First-principles data

AlB2-type vanadium diboride (VB2) (P6/mmm) by PBEsol+DMFT → Sommerfeld coefficient γ 3.513 mJ/(mol K²) [experiment: Sommerfeld coefficient 4.83 mJ/(mol K²)]
CsCl-type ruthenium monosilicide (RuSi) by r²SCAN → E above hull 10 meV per atom, cohesive energy (E_coh) 6.13 eV per atom, DOS at the Fermi level 0.12 per eV per atom, γ_bare 0.56 mJ/(mol K²), crystal density 8.67 g cm⁻³ [experiment: density 8.5 g/cm³ (β, B2)]
Rb2Ir2PtGe3 (Cmcm) by r²SCAN, harmonic → r2SCAN ratio of the top to the bottom of the first phonon gap (1 if gapless) 1.27, r2SCAN zero-point vibrational energy 25.6 meV per atom, DFT (r2SCAN) vibrational entropy at T = 298 K 316.8 J/(mol K)
orthorhombic Na3Ba7Pt2 (Cmmm) by r²SCAN → E above hull 9 meV per atom, cohesive energy (E_coh) 2.79 eV per atom, DOS at the Fermi level 0.69 per eV per atom, γ_bare 19.6 mJ/(mol K²), crystal density 3.87 g cm⁻³, heat of formation with spin-orbit effects included -0.359 eV per atom
cubic ordered GaAs0.875P0.125 (F-43m) by r²SCAN → molar heat capacity at constant volume at 50 K 12.6 J/(mol K), molar heat capacity at constant volume at 100 K 28.2 J/(mol K), molar heat capacity at constant volume at 200 K 42.0 J/(mol K), molar heat capacity at constant volume at 298 K 46.0 J/(mol K), molar heat capacity at constant volume at 600 K 48.8 J/(mol K), molar heat capacity at constant volume at 1000 K 49.6 J/(mol K)
hexagonal Y3AuGa3Ge2 (P-62m) by r²SCAN → E above hull 67 meV per atom, cohesive energy (E_coh) 4.31 eV per atom, DOS at the Fermi level 0.47 per eV per atom, γ_bare 9.99 mJ/(mol K²), crystal density 7.40 g cm⁻³, heat of formation with spin-orbit effects included -0.753 eV per atom
ZrPN3 (C2/c) by r²SCAN → molar heat capacity at constant volume at 50 K 7.5 J/(mol K), molar heat capacity at constant volume at 100 K 24.5 J/(mol K), molar heat capacity at constant volume at 200 K 56.5 J/(mol K), molar heat capacity at constant volume at 298 K 78.0 J/(mol K), molar heat capacity at constant volume at 600 K 107.5 J/(mol K), molar heat capacity at constant volume at 1000 K 117.5 J/(mol K)
hexagonal Ta4InSiC2 (P-6m2) by r²SCAN → E above hull 98 meV per atom, cohesive energy (E_coh) 7.28 eV per atom, DOS at the Fermi level 0.34 per eV per atom, γ_bare 6.40 mJ/(mol K²), crystal density 12.65 g cm⁻³, heat of formation with spin-orbit effects included -0.515 eV per atom
tetragonal La2Pt2Zn (P4/mbm) by r²SCAN → E above hull 85 meV per atom, cohesive energy (E_coh) 5.15 eV per atom, DOS at the Fermi level 0.66 per eV per atom, γ_bare 7.75 mJ/(mol K²), crystal density 10.22 g cm⁻³, heat of formation with spin-orbit effects included -0.972 eV per atom
rhombohedral KTiS2 (R-3m) by r²SCAN → E above hull 34 meV per atom, cohesive energy (E_coh) 4.45 eV per atom, DOS at the Fermi level 0.29 per eV per atom, γ_bare 2.72 mJ/(mol K²), crystal density 2.99 g cm⁻³
GaAlBi2 (I-42d) by r²SCAN+rVV10 → E above hull 19 meV per atom, cohesive energy (E_coh) 2.95 eV per atom, DOS at the Fermi level 0.003 per eV per atom, γ_bare 0.028 mJ/(mol K²), crystal density 6.73 g cm⁻³, heat of formation with spin-orbit effects included 0.049 eV per atom
orthorhombic niobium monosulfide (NbS) (Pnma) by r²SCAN → E above hull 45 meV per atom, cohesive energy (E_coh) 5.80 eV per atom, DOS at the Fermi level 0.67 per eV per atom, γ_bare 3.14 mJ/(mol K²), crystal density 6.47 g cm⁻³
amorphous Si72B11Al10La7 oxynitride with 38% N by r²SCAN+rVV10 (remark: a learned potential made the glass) → lattice vibrational entropy at 300 K 1.55 k_B per atom, zero-point vibrational energy (ZPVE) 105 meV per atom
hexagonal TbCuPb (P6_3mc) by r²SCAN (remark: 4f levels left out) → E above hull 27 meV per atom, DOS at the Fermi level 0.12 per eV per atom, γ_bare 0.87 mJ/(mol K²), crystal density 10.61 g cm⁻³, heat of formation with spin-orbit effects included -0.527 eV per atom
Ti4CuBi2 (I4/mcm) by r²SCAN+DMFT at 600 K with a fixed double counting → magnetic-ion character at the poorer band edge in DMFT, set to 0 if gapless or if a wide band determines the gap 0.00 %, electronic heat capacity coefficient by DMFT 36.12 mJ/(mol K²)
MoP (P-6m2) by PET-OMAD-S (machine-learned potential) → lowest Γ-point phonon frequency excluding acoustic modes (imaginary reported as negative) 394.6 cm-1, average linear thermal expansion coefficient at 300 K 6.389 ppm/°C, CTE perpendicular to c at 300 K 8.634 ppm/°C, αc at 300 K 1.900 ppm/°C, mean Gruneisen parameter ⟨γ⟩ (300 K) 1.621, Cp at 300 K 42.66 J/(mol K)
amorphous Zn57Al18Si18Sn7 oxide by r²SCAN+rVV10 (remark: a learned potential made the glass) → lattice vibrational entropy at 300 K 2.31 k_B per atom, zero-point vibrational energy (ZPVE) 75.4 meV per atom
monoclinic KMn5Se8 (C2/m) by r²SCAN → E above hull 16 meV per atom, cohesive energy (E_coh) 3.52 eV per atom, DOS at the Fermi level 0.43 per eV per atom, γ_bare 14.3 mJ/(mol K²), crystal density 5.01 g cm⁻³
hexagonal Zr3Ti3CoS2 (P-62m) by PBEsol+DMFT → Sommerfeld coefficient γ 17.145 mJ/(mol K²)
monoclinic La3Ir2Ga4 (C2/m) by r²SCAN → E above hull 42 meV per atom, cohesive energy (E_coh) 4.95 eV per atom, DOS at the Fermi level 0.62 per eV per atom, γ_bare 13.14 mJ/(mol K²), crystal density 8.82 g cm⁻³, heat of formation with spin-orbit effects included -0.792 eV per atom
Nb3Zn (Pm-3m), on the lattice of Zr3Zn by PBEsol+DMFT → Sommerfeld coefficient γ 20.836 mJ/(mol K²)
TaNbCr4 (F-43m) by PBEsol+DMFT → Sommerfeld coefficient γ 19.770 mJ/(mol K²)
rhombohedral Ag6BiBr12 (R-3) by r²SCAN+rVV10 → E above hull 83 meV per atom, cohesive energy (E_coh) 2.45 eV per atom, DOS at the Fermi level 0.73 per eV per atom, γ_bare 32.5 mJ/(mol K²), crystal density 4.86 g cm⁻³, heat of formation with spin-orbit effects included -0.359 eV per atom
rhombohedral Na4Ce3MnS8 (R-3m) by r²SCAN → E above hull 16 meV per atom, cohesive energy (E_coh) 4.54 eV per atom, DOS at the Fermi level 0.85 per eV per atom, γ_bare 31.8 mJ/(mol K²), crystal density 3.67 g cm⁻³